Simulation summary

amorphous Si48Se52 by r2SCAN+rVV10 (remark: a learned potential made the glass; this method failed its lab check; its conductivities tend to be low) -> harmonic (Allen-Feldman) thermal conductivity at 600 K 0.211 W/(m·K)
cubic YNiSb(110)/orthorhombic NdScO3(100) by r2SCAN+rVV10 -> work of separation 1.20 J m-2, minimum distance across the interface d_min 2.05 Å, interfacial dipole 0.46 eV
Ca2SrBN3 in P4/mmm, mobile holes (h⁺) by r2SCAN+SOC (remark: The undoped crystal's own electrons and holes change the coefficient by 10 μV/K or more up to 10¹⁹ per cm³ at 600 K and up to 10¹⁹ at 900 K, and the second set's often at heavier doping and lower temperature too. Those values, of which some even have their sign reversed, hang on the gap, and on giving electrons and holes the same relaxation time. r2SCAN usually makes a gap too narrow. HSE06 gives these bands a gap of 0.87 eV) -> thermoelectric power (TEP) at room temperature with doping of 1e+18 per cubic centimetre 557 uV/K, thermoelectric power (TEP) at room temperature with doping of 1e+19 per cubic centimetre 360 uV/K, thermoelectric power (TEP) at room temperature with doping of 1e+20 per cubic centimetre 179 uV/K, thermoelectric power (TEP) at room temperature with doping of 1e+21 per cubic centimetre 42 uV/K
ScPSe3S in P-1, Sc vacancy, in the growth that favours it most by r2SCAN+rVV10 with HSE06 band edges -> formation energy ΔE_f with the Fermi level at the center of the bandgap 1.72 eV
Ba2GeSe4 in P2_1/m, mobile holes (h⁺) by r2SCAN+SOC -> thermoelectric power (TEP) at 600 K with doping of 1e+18 per cubic centimetre 603 uV/K, thermoelectric power (TEP) at 600 K with doping of 1e+19 per cubic centimetre 406 uV/K, thermoelectric power (TEP) at 600 K with doping of 1e+20 per cubic centimetre 216 uV/K, thermoelectric power (TEP) at 600 K with doping of 1e+21 per cubic centimetre 65 uV/K
ScFeLi2O4 in Imma by r2SCAN+U -> CBM effective mass 2.10 m_0
SrLi2GeS4 in I-42m, Eu on the Sr site by r2SCAN with HSE06 band edges -> (+/0) charge transition level above the VBM 0.76 eV, (+/0) charge transition level below the CBM 2.48 eV
Ag4SbS5 in I4/m by r2SCAN -> minimum antimony–sulfur bond distance d_min 2.59 Å, minimum silver–sulfur bond distance d_min 2.60 Å
Na2Ni(SeO4)2·2H2O in P-1 by r2SCAN+U and HSE06 -> maximum polar-mode LO frequency ω_LO 3474 cm-1
GaLa in Pm-3m by r2SCAN -> elastic stiffness C11 80.5 GPa, elastic stiffness C12 44.6 GPa, elastic stiffness C44 43.9 GPa
C10H15N5O6PbS2 in P-1 by r2SCAN+rVV10 -> E_above_hull 166 meV atom⁻¹, cohesive energy 4.61 eV per atom, mass density 2.42 g cm⁻³, SOC-corrected formation energy -0.436 eV per atom
NbK3Se4 in Pnma, F on the Se site, 8d site (0.17, 0.57, 0.95), growth conditions most favorable to the defect by r2SCAN+rVV10 with HSE06 band edges (remark: further charges may be stable) -> formation energy ΔE_f with the Fermi level at the center of the bandgap 0.83 eV
Al2CuCo3 in P4mm, biaxial ε_∥ = -1.5%, (001) plane by HSE06 -> average DOS within approximately ±0.2 eV of the Fermi level 0.292 states/eV per atom, DOS spin polarization near E_F -16.33 %, maximum spin magnetic moment on a single atom 1.889 Bohr magnetons, E(ε) − E(0) 6.492 meV atom⁻¹, avg. in-plane stress (+ = tension) -3.176 GPa
MnWP2 in P6_3/mmc by r2SCAN -> absorptive part of the interband relative permittivity at 3 eV 14, absorptive part of the interband relative permittivity at 5 eV 12
YMnGe3 in P63/mmc by r2SCAN -> mean interband ε″ (800–2500 nm) 39
MoSnS2Se2 in Pm by HSE06 -> average DOS within approximately ±0.2 eV of the Fermi level 0.169 states/eV per atom
PbCs4Cl6 in R-3c, mobile holes (h⁺) by HSE06+SOC (remark: The holes are so heavy that they may hop rather than move in bands, which the calculation assumes) -> peak relaxation-time-normalized power factor at room temperature 5.7 ×10¹⁰ W/(m K² s), peak relaxation-time-normalized power factor at 600 K 5.0 ×10¹⁰ W/(m K² s), peak relaxation-time-normalized power factor at 900 K 4.0 ×10¹⁰ W/(m K² s)
MoLiOF4 in P4/n by r2SCAN+U+rVV10 -> mean atomic volume 12.2 Å³ per atom
Hg0.5Mg0.5S0.5Se0.5/Cd0.125Mg0.875S0.8125Te0.1875 heterostructure on a (001) InP substrate by HSE06+SOC -> conduction band offset (Cd0.125Mg0.875S0.8125Te0.1875 relative to Hg0.5Mg0.5S0.5Se0.5) 1.259 eV, valence band offset (Hg0.5Mg0.5S0.5Se0.5 relative to Cd0.125Mg0.875S0.8125Te0.1875) 0.153 eV, calculated band gap E_g of Hg0.5Mg0.5S0.5Se0.5 1.659 eV, calculated band gap E_g of Cd0.125Mg0.875S0.8125Te0.1875 3.071 eV
AgLa3SiSe7 in P6_3 by r2SCAN -> dE_g/dP -21.1 meV/GPa, calculated hydrostatic deformation potential of the gap (dE_g/dlnV) 1.19 eV, calculated hydrostatic deformation potential of the lowest direct gap (dE/d ln V) 0.77 eV, modulus of hydrostatic compression 56.3 GPa
Fm-3m NdSe(100) on Fd-3m Si(100) by r2SCAN+rVV10 with HSE06 band edges (remark: this method failed a lab check: a barrier's change between two metals on one substrate; 4f levels left out) -> φ_Bn 0.93 eV, φ_Bp 0.19 eV
LuBi3O6 in R-3 by r2SCAN -> elastic shear modulus 35 GPa, Young's modulus 87 GPa
BiLiO2 in Ibam, mobile holes (h⁺) by HSE06+SOC -> peak relaxation-time-normalized power factor at room temperature 13 ×10¹⁰ W/(m K² s), peak relaxation-time-normalized power factor at 600 K 21 ×10¹⁰ W/(m K² s), peak relaxation-time-normalized power factor at 900 K 27 ×10¹⁰ W/(m K² s)
RhCaGeSi2 in I4mm by LDA+SOC -> mean atomic volume 17.3 Å³ per atom
Ba3Al4O9 in P-1, holes by HSE06+SOC (remark: The holes are so heavy that they may hop rather than move in bands, which the calculation assumes) -> thermoelectric power (TEP) at 600 K with doping of 1e+18 per cubic centimetre 766 uV/K, thermoelectric power (TEP) at 600 K with doping of 1e+19 per cubic centimetre 568 uV/K, thermoelectric power (TEP) at 600 K with doping of 1e+20 per cubic centimetre 370 uV/K, thermoelectric power (TEP) at 600 K with doping of 1e+21 per cubic centimetre 174 uV/K
GaIr2Sc2 in Immm by r2SCAN -> absorptive part of the interband relative permittivity at 3 eV 17, absorptive part of the interband relative permittivity at 5 eV 9.5
Pt2NiAl in Cmmm by r2SCAN -> hyperbolic bandwidth 0.00 eV, mean interband ε″ (800–2500 nm) 32
Nb2PdAl in P4/mmm by r2SCAN -> hyperbolic bandwidth 0.00 eV, mean interband ε″ (800–2500 nm) 50
V5SiB2 in I4/mcm, (001) surface, ending in half a plane of Si over 2 V by r2SCAN -> surface energy γ 3.03 J m-2
W2CuTmO8 in P2/c by r2SCAN -> electron DOS effective mass 4.7 m_0, conduction band effective density of states N_c at room temperature 2.6e+20 cm⁻³, energy difference between the first and second conduction bands 0.00 eV, hole effective mass 3.1 m_0, m_h* (DOS) 3.2 m_0, valence-band effective DOS at room temperature 1.4e+20 cm⁻³
GaPt2Sc in P4/mmm by HSE12 -> mean atomic volume 16.2 Å³ per atom
Sc2MgGeO6 in P-3m1, biaxial ε_∥ = +0.8%, (0001) plane by GAM (remark: without LO-TO splitting) -> highest-frequency Γ mode without LO–TO splitting 729 cm-1